r2SCAN+rVV10 predicts that monoclinic Sc₂Mn₃Zn₃Cd intermetallic [Cm] has a unit cell volume of 266.2 Å³ and a number of formula units Z of 2.
DFT (r2SCAN) gives orthorhombic hafnium cobalt silicide (Hf₃Co₂Si₃) [Cmcm] a unit cell volume (Z = 4) of 479.4 Å³.
DFT (r2SCAN) gives Sr2Fe4GeP3 [Amm2] a unit cell volume (20 atoms) of 365.4 Å³.
r2SCAN+rVV10 gives tetragonal zirconium niobium telluride (Zr₄NbTe₄) [I4/m] a unit cell volume (Z = 2) of 440.8 Å³.
r2SCAN+rVV10 gives hexagonal zinc beryllium telluride (ZnBe₃Te₄) [P6₃mc] a unit cell volume of 382.1 Å³ and a number of atoms in the cell of 16.
DFT (LDA) predicts that tetragonal ordered CrS₀.₅Se₀.₅ [P4mm] has a unit cell volume (4 atoms) of 66.83 Å³.
r2SCAN+rVV10 gives monoclinic yttrium scandium selenide (Y₄ScSe₇) [Cm] a unit cell volume (Z = 2) of 596.2 Å³.
DFT (PBE) predicts that Cs3AgSn4 [Pmmn] has a unit cell volume (16 atoms) of 728.6 Å³.
DFT (PBEsol) gives triclinic ordered Al₀.₂₅Ga₀.₇₅P₀.₂₅As₀.₅Sb₀.₂₅ [P1] a unit cell volume (8 atoms) of 187.6 Å³.
r2SCAN+rVV10 predicts that hexagonal Rb₄OBr₂ [P6̄2m] has a unit cell volume of 711.3 Å³ and a number of formula units Z of 3.
CHGNet 0.3.0 (machine-learned potential) predicts that orthorhombic platinum germanide (PtGe₂) [Pnnm] has a unit cell volume (6 atoms) of 110.2 Å³.
DFT (PBEsol) predicts that Ni12InSi3 [P4/mmm] has a unit cell volume (Z = 1) of 174.2 Å³.
DFT (r2SCAN) predicts that VCo2Be [Fm-3m] has a unit cell volume of 165.4 Å³, a number of atoms in the cell of 16 and a volume per atom of 10.34 Å³.
MEAM (force field) gives cubic Co [Fd3̄m] a unit cell volume (24 atoms) of 275.7 Å³ and a volume per atom of 11.49 Å³.
MACE-MPA-0 (machine-learned potential) predicts that monoclinic Mn₂Fe₄PdPtCo₄ [C2/m] has a unit cell volume (24 atoms) of 305.8 Å³ and a volume per atom of 12.74 Å³.
DFT (PBEsol) predicts that tetragonal Ti₄TaCu₅ intermetallic [P4/mmm] has a unit cell volume of 139.4 Å³ and a number of formula units Z of 1.
DFT (r2SCAN) gives tetragonal thallium barium yttrium fluoride (TlBa₂YF₈) [I4̄m2] a unit cell volume of 432.7 Å³, a number of formula units Z of 2 and a volume per atom of 18.03 Å³.
PET-OMat-S (machine-learned potential) predicts that tetragonal iron platinum aluminum carbide (Fe₂PtAlC) [P4/mmm] has a unit cell volume of 59.41 Å³, a number of atoms in the cell of 5 and a volume per atom of 11.88 Å³.
B3LYP predicts that hetaerolite (ZnMn₂O₄) has a unit cell volume (Z = 4) of 311.1 Å³.
r2SCAN+rVV10 gives rhombohedral C₆H₉AsO₆ [R3c] a unit cell volume (hexagonal axes) of 1317 Å³ and a number of formula units Z of 6.
DFT (r2SCAN) predicts that monoclinic Sc₄GePTe₂ [P2/m] has a unit cell volume of 181.0 Å³, a number of atoms in the cell of 8 and a volume per atom of 22.63 Å³.
DFT (r2SCAN) predicts that Sc2MnCdC [P4/mmm] (remark: not the ground state; doubtful) has a unit cell volume of 79.41 Å³ and a number of atoms in the cell of 5.
LDA+U predicts that Pb3SnTi2O9 [P4mm] has a unit cell volume (15 atoms) of 189.1 Å³ and a volume per atom of 12.61 Å³.
MACE-MPA-0 (machine-learned potential) gives orthorhombic scandium niobium oxide (ScNbO₄) [Cmmm] a unit cell volume (Z = 2) of 147.7 Å³.
r2SCAN+rVV10 gives orthorhombic CuBS₂ [Pna2₁] a unit cell volume of 223.8 Å³ and a number of formula units Z of 4.
DFT (LDA) predicts that β-Ge3N4 [P63/m] has a unit cell volume of 169.6 Å³, a number of atoms in the cell of 14 and a volume per atom of 12.11 Å³.
DFT (PBEsol) predicts that rhombohedral SnGeTe₂ [R3̄m] has a unit cell volume (hexagonal axes) of 340.1 Å³, a number of formula units Z of 3 and a volume per atom of 28.34 Å³.
MACE-MPA-0 (machine-learned potential) predicts that trigonal zirconium carbide (Zr₂C) [P3̄m1] has a unit cell volume (Z = 1) of 51.82 Å³.
DFT (r2SCAN) predicts that tetragonal Pd₂AuZn₃ intermetallic [P4/mmm] has a unit cell volume (Z = 1) of 87.10 Å³ and a volume per atom of 14.52 Å³.
r2SCAN+rVV10 gives triclinic copper gold fluoride (CuAu₂F₈) [P1̄] a unit cell volume (Z = 1) of 145.2 Å³ and a volume per atom of 13.20 Å³.
rVV10 gives trigonal Sn₂PtSSe₅ [P3m1] a unit cell volume of 220.7 Å³, a number of formula units Z of 1 and a volume per atom of 24.53 Å³.
r2SCAN+rVV10 gives monoclinic cobalt gallium vanadium telluride (CoGa₂VTe₆) [P2/m] a unit cell volume (20 atoms) of 527.2 Å³.